{"compound": "Al2InAg2", "space_group": "P4/mbm, #127", "method": "DFT-r2SCAN", "unscreened plasma energy of the conduction electrons [eV]": 6.47, "energy of the lowest-lying plasmon [eV]": 12.52, "−ε1/ε2 at 633 nm": 0.99, "αs (opaque sample) [%]": 21, "visible light transmittance of a 10 nm film [%]": 13, "width of the photon-energy range with hyperbolic dispersion [eV]": 0.00}
{"compound": "La8O5N3", "space_group": "R-3m, #166", "method": "DFT-r2SCAN", "unscreened plasma energy of the conduction electrons [eV]": 5.11, "minimum unscreened plasma energy over polarizations [eV]": 5.00, "energy of the lowest-lying plasmon [eV]": 2.34, "photon-energy span of the clear window above the plasmon [eV]": 0.58, "−ε1/ε2 at 633 nm": 4.7, "αs (opaque sample) [%]": 32}
{"compound": "InY8S4", "space_group": "I4/m, #87", "method": "r2SCAN+rVV10", "unscreened plasma energy of the conduction electrons [eV]": 1.89, "minimum unscreened plasma energy over polarizations [eV]": 1.62, "energy of the lowest-lying plasmon [eV]": 14.50, "αs (opaque sample) [%]": 50, "visible light transmittance of a 10 nm film [%]": 39, "width of the photon-energy range with hyperbolic dispersion [eV]": 0.00}
{"compound": "BiTi3", "space_group": "Pm-3n, #223", "method": "DFT-r2SCAN", "unscreened plasma energy of the conduction electrons [eV]": 2.65, "energy of the lowest-lying plasmon [eV]": 17.19, "−ε1/ε2 at 633 nm": 0.12, "αs (opaque sample) [%]": 43, "visible light transmittance of a 10 nm film [%]": 25, "average interband ε₂ between 800 and 2500 nm": 42}
{"compound": "YMnB", "space_group": "P4/nmm", "method": "r2SCAN+rVV10", "unscreened plasma energy of the conduction electrons [eV]": 3.59, "minimum unscreened plasma energy over polarizations [eV]": 3.33, "energy of the lowest-lying plasmon [eV]": 14.17, "αs (opaque sample) [%]": 50, "visible light transmittance of a 10 nm film [%]": 38, "width of the photon-energy range with hyperbolic dispersion [eV]": 0.00}
{"compound": "NbTaY2Ge2", "space_group": "P-4m2, #115", "method": "DFT-r2SCAN", "unscreened plasma energy of the conduction electrons [eV]": 3.36, "minimum unscreened plasma energy over polarizations [eV]": 2.07, "energy of the lowest-lying plasmon [eV]": 16.63, "αs (opaque sample) [%]": 50, "visible light transmittance of a 10 nm film [%]": 25, "width of the photon-energy range with hyperbolic dispersion [eV]": 0.00}
{"compound": "Mg2Sc6C", "space_group": "Fm-3m, #225", "method": "DFT-r2SCAN", "unscreened plasma energy of the conduction electrons [eV]": 1.63, "energy of the lowest-lying plasmon [eV]": 12.04, "−ε1/ε2 at 633 nm": 0.17, "αs (opaque sample) [%]": 47, "visible light transmittance of a 10 nm film [%]": 40, "average interband ε₂ between 800 and 2500 nm": 35}
{"compound": "PrPd2As2", "space_group": "I4/mmm", "method": "DFT-r2SCAN", "unscreened plasma energy of the conduction electrons [eV]": 4.45, "minimum unscreened plasma energy over polarizations [eV]": 4.11, "energy of the lowest-lying plasmon [eV]": 14.16, "αs (opaque sample) [%]": 46, "visible light transmittance of a 10 nm film [%]": 33, "width of the photon-energy range with hyperbolic dispersion [eV]": 0.00}
{"compound": "Cu9Sr3Si2", "space_group": "Immm, #71", "method": "DFT-r2SCAN", "unscreened plasma energy of the conduction electrons [eV]": 4.30, "minimum unscreened plasma energy over polarizations [eV]": 2.46, "energy of the lowest-lying plasmon [eV]": 11.86, "−ε1/ε2 at 633 nm": 0.47, "αs (opaque sample) [%]": 40, "visible light transmittance of a 10 nm film [%]": 37}
{"compound": "Ti2RhGa", "space_group": "P4/mmm", "method": "DFT-r2SCAN", "unscreened plasma energy of the conduction electrons [eV]": 4.91, "minimum unscreened plasma energy over polarizations [eV]": 4.78, "energy of the lowest-lying plasmon [eV]": 15.33, "−ε1/ε2 at 633 nm": 0.13, "αs (opaque sample) [%]": 37, "visible light transmittance of a 10 nm film [%]": 25}
{"compound": "Zn2Au8Pd", "space_group": "C2/m, #12", "method": "DFT-r2SCAN", "unscreened plasma energy of the conduction electrons [eV]": 7.43, "minimum unscreened plasma energy over polarizations [eV]": 7.10, "−ε1/ε2 at 633 nm": 1.2, "αs (opaque sample) [%]": 24, "visible light transmittance of a 10 nm film [%]": 39, "width of the photon-energy range with hyperbolic dispersion [eV]": 0.00}
{"compound": "Ca2NiSn3", "space_group": "Cm", "method": "DFT-r2SCAN", "unscreened plasma energy of the conduction electrons [eV]": 3.29, "minimum unscreened plasma energy over polarizations [eV]": 3.13, "energy of the lowest-lying plasmon [eV]": 13.07, "−ε1/ε2 at 633 nm": 0.03, "αs (opaque sample) [%]": 43, "visible light transmittance of a 10 nm film [%]": 24}
{"compound": "HfTaCu", "space_group": "P4/nmm", "method": "DFT-r2SCAN", "unscreened plasma energy of the conduction electrons [eV]": 5.15, "minimum unscreened plasma energy over polarizations [eV]": 3.32, "energy of the lowest-lying plasmon [eV]": 19.10, "αs (opaque sample) [%]": 43, "visible light transmittance of a 10 nm film [%]": 20, "width of the photon-energy range with hyperbolic dispersion [eV]": 0.00}
{"compound": "IrFeNpU", "space_group": "F-43m, #216", "method": "DFT-r2SCAN", "unscreened plasma energy of the conduction electrons [eV]": 1.81, "energy of the lowest-lying plasmon [eV]": 15.16, "αs (opaque sample) [%]": 37, "visible light transmittance of a 10 nm film [%]": 10, "average interband ε₂ between 800 and 2500 nm": 51}
{"compound": "Sn2Ag5Sr", "space_group": "Immm, #71", "method": "DFT-r2SCAN", "unscreened plasma energy of the conduction electrons [eV]": 4.98, "minimum unscreened plasma energy over polarizations [eV]": 4.71, "energy of the lowest-lying plasmon [eV]": 7.95, "−ε1/ε2 at 633 nm": 0.52, "αs (opaque sample) [%]": 36, "visible light transmittance of a 10 nm film [%]": 35}
{"compound": "Al3RhTi2", "space_group": "P63/mmc, #194", "method": "DFT-r2SCAN", "unscreened plasma energy of the conduction electrons [eV]": 2.51, "minimum unscreened plasma energy over polarizations [eV]": 2.25, "energy of the lowest-lying plasmon [eV]": 18.03, "−ε1/ε2 at 633 nm": 0.13, "αs (opaque sample) [%]": 43, "visible light transmittance of a 10 nm film [%]": 25}
{"compound": "Zn4Ir2La", "space_group": "P42/mnm, #136", "method": "DFT-r2SCAN", "unscreened plasma energy of the conduction electrons [eV]": 4.58, "minimum unscreened plasma energy over polarizations [eV]": 4.20, "energy of the lowest-lying plasmon [eV]": 12.38, "αs (opaque sample) [%]": 40, "visible light transmittance of a 10 nm film [%]": 19, "width of the photon-energy range with hyperbolic dispersion [eV]": 0.00}
{"compound": "Co2TiZr2Sc", "space_group": "Ibam, #72", "method": "DFT-r2SCAN", "unscreened plasma energy of the conduction electrons [eV]": 3.38, "minimum unscreened plasma energy over polarizations [eV]": 3.24, "energy of the lowest-lying plasmon [eV]": 14.92, "αs (opaque sample) [%]": 45, "visible light transmittance of a 10 nm film [%]": 19, "width of the photon-energy range with hyperbolic dispersion [eV]": 0.00}
{"compound": "Al5CoSc3", "space_group": "Amm2, #38", "method": "DFT-r2SCAN", "unscreened plasma energy of the conduction electrons [eV]": 2.56, "minimum unscreened plasma energy over polarizations [eV]": 2.09, "energy of the lowest-lying plasmon [eV]": 15.10, "αs (opaque sample) [%]": 45, "visible light transmittance of a 10 nm film [%]": 22, "width of the photon-energy range with hyperbolic dispersion [eV]": 0.00}
{"compound": "Al2Ag", "space_group": "Pmmn, #59", "method": "DFT-r2SCAN", "unscreened plasma energy of the conduction electrons [eV]": 8.53, "minimum unscreened plasma energy over polarizations [eV]": 7.87, "energy of the lowest-lying plasmon [eV]": 14.61, "−ε1/ε2 at 633 nm": 1.3, "αs (opaque sample) [%]": 17, "visible light transmittance of a 10 nm film [%]": 15}
{"compound": "InFe3Sr4O12", "space_group": "Im-3m, #229", "method": "r2SCAN+U", "unscreened plasma energy of the conduction electrons [eV]": 2.72, "αs (opaque sample) [%]": 70, "visible light transmittance of a 10 nm film [%]": 67, "average interband ε₂ between 800 and 2500 nm": 4.3}
{"compound": "MgLa3", "space_group": "Pm-3m, #221", "method": "DFT-r2SCAN", "unscreened plasma energy of the conduction electrons [eV]": 4.08, "minimum unscreened plasma energy over polarizations [eV]": 4.00, "energy of the lowest-lying plasmon [eV]": 9.59, "−ε1/ε2 at 633 nm": 0.83, "αs (opaque sample) [%]": 30, "visible light transmittance of a 10 nm film [%]": 24}
{"compound": "Sn3Ti5P", "space_group": "P63/mcm, #193", "method": "DFT-r2SCAN", "unscreened plasma energy of the conduction electrons [eV]": 2.41, "minimum unscreened plasma energy over polarizations [eV]": 2.08, "energy of the lowest-lying plasmon [eV]": 17.20, "−ε1/ε2 at 633 nm": 0.04, "αs (opaque sample) [%]": 47, "visible light transmittance of a 10 nm film [%]": 30}
{"compound": "Ga2Cu2Sc2La", "space_group": "R-3m, #166", "method": "DFT-r2SCAN", "unscreened plasma energy of the conduction electrons [eV]": 2.16, "minimum unscreened plasma energy over polarizations [eV]": 2.10, "energy of the lowest-lying plasmon [eV]": 12.98, "αs (opaque sample) [%]": 48, "visible light transmittance of a 10 nm film [%]": 28, "width of the photon-energy range with hyperbolic dispersion [eV]": 0.00}
{"compound": "cubic WNaO3", "method": "r2SCAN+U", "unscreened plasma energy of the conduction electrons [eV]": 3.63, "energy of the lowest-lying plasmon [eV]": 2.49, "photon-energy span of the clear window above the plasmon [eV]": 1.76, "−ε1/ε2 at 633 nm": 2.6, "αs (opaque sample) [%]": 35, "visible light transmittance of a 10 nm film [%]": 89}
{"compound": "BaCu4SbAs2", "space_group": "P4/mmm", "method": "DFT-r2SCAN", "unscreened plasma energy of the conduction electrons [eV]": 4.26, "minimum unscreened plasma energy over polarizations [eV]": 3.29, "energy of the lowest-lying plasmon [eV]": 13.18, "−ε1/ε2 at 633 nm": 0.24, "αs (opaque sample) [%]": 49, "visible light transmittance of a 10 nm film [%]": 54}
{"compound": "TiYAs", "space_group": "P4/nmm, #129", "method": "DFT-r2SCAN", "unscreened plasma energy of the conduction electrons [eV]": 3.31, "minimum unscreened plasma energy over polarizations [eV]": 2.07, "energy of the lowest-lying plasmon [eV]": 16.95, "αs (opaque sample) [%]": 52, "visible light transmittance of a 10 nm film [%]": 35, "width of the photon-energy range with hyperbolic dispersion [eV]": 0.00}
{"compound": "SnRh3Ba2", "space_group": "R-3m, #166", "method": "DFT-r2SCAN", "unscreened plasma energy of the conduction electrons [eV]": 3.65, "minimum unscreened plasma energy over polarizations [eV]": 3.48, "energy of the lowest-lying plasmon [eV]": 11.78, "−ε1/ε2 at 633 nm": 0.18, "αs (opaque sample) [%]": 46, "visible light transmittance of a 10 nm film [%]": 29}
{"compound": "Pd3CoTe8", "space_group": "C2/m, #12", "method": "r2SCAN+rVV10", "unscreened plasma energy of the conduction electrons [eV]": 3.71, "minimum unscreened plasma energy over polarizations [eV]": 3.09, "energy of the lowest-lying plasmon [eV]": 18.11, "−ε1/ε2 at 633 nm": 0.55, "αs (opaque sample) [%]": 32, "visible light transmittance of a 10 nm film [%]": 21}
{"compound": "CsCl-type RhSm", "method": "DFT-r2SCAN", "unscreened plasma energy of the conduction electrons [eV]": 4.22, "energy of the lowest-lying plasmon [eV]": 11.40, "−ε1/ε2 at 633 nm": 0.19, "αs (opaque sample) [%]": 42, "visible light transmittance of a 10 nm film [%]": 37, "average interband ε₂ between 800 and 2500 nm": 35}
{"compound": "Ga2Pt3Y", "space_group": "P63/mmc, #194", "method": "DFT-r2SCAN", "unscreened plasma energy of the conduction electrons [eV]": 5.28, "minimum unscreened plasma energy over polarizations [eV]": 4.43, "energy of the lowest-lying plasmon [eV]": 13.85, "−ε1/ε2 at 633 nm": 0.44, "αs (opaque sample) [%]": 40, "visible light transmittance of a 10 nm film [%]": 44}
{"compound": "Zn3Rh4W", "space_group": "P4/mmm, #123", "method": "DFT-r2SCAN", "unscreened plasma energy of the conduction electrons [eV]": 3.42, "minimum unscreened plasma energy over polarizations [eV]": 3.20, "energy of the lowest-lying plasmon [eV]": 14.44, "αs (opaque sample) [%]": 44, "visible light transmittance of a 10 nm film [%]": 14, "width of the photon-energy range with hyperbolic dispersion [eV]": 0.00}